First-principles data

r2SCAN+U predicts that NaZnMoF6 in P-31c, no. 163 has a Curie Weiss temperature of -1.8 K.

DFT (r2SCAN) predicts that La2FeIr3P4 in P-4m2, no. 115 has a Curie Weiss temperature of -508 K.

DFT (r2SCAN) predicts that Cs7Fe4S8 in Cc has a Curie Weiss temperature of 70 K.

r2SCAN+U+rVV10 predicts that MnSn2O2Br2 in C2/m, no. 12 has a Curie Weiss temperature of -29 K.

DFT (r2SCAN) predicts that AgMg(SO4)2 in C2/m, no. 12 has a Curie Weiss temperature of -78 K.

r2SCAN+U predicts that SrEuNiO2Br2 in I4mm, no. 107 has a Curie Weiss temperature of -30 K.

DFT (r2SCAN) predicts that Y2MnAlC in P4/mmm, no. 123 has a Curie Weiss temperature of -803 K and a fastest magnon speed of 96 km/s.

r2SCAN+U gives 1T-Li2MnO2 a Curie Weiss temperature of -114 K.